DFT results

According to r²SCAN, WKCs2O3F3 (space group No. 160) has a cell volume (hexagonal axes) of 570.9 Å³ and a number of formula units Z of 3.
At the SCAN level, Pt shows a volume of the conventional unit cell of 59.15 Å³ and a number of atoms in the cell of 4.
According to PET-OMat-S (machine-learned potential), Ge2Sn5C (space group No. 25) has a conventional cell volume of 220.1 Å³, a number of formula units Z of 1 and a volume per atom of 27.52 Å³.
At the PET-OMat-S (machine-learned potential) level, PdMnYGe2 (space group No. 119) shows a cell volume of 182.2 Å³ and a number of formula units Z of 2.
At the r²SCAN level, GdHfTeI5 (space group P1) shows a volume of the conventional unit cell (Z = 1) of 342.5 Å³.
At the WC level, PtK2S2 (space group No. 71) shows a conventional cell volume of 237.9 Å³ and a number of atoms in the cell of 10.
According to rVV10, TaBSe (space group R-3m) has a cell volume V (hexagonal axes) of 277.2 Å³ and a number of atoms in the cell of 18.
At the r2SCAN+U level, MoO3 (space group No. 33) shows a unit cell volume (Z = 4) of 216.3 Å³ and a volume per atom of 13.52 Å³.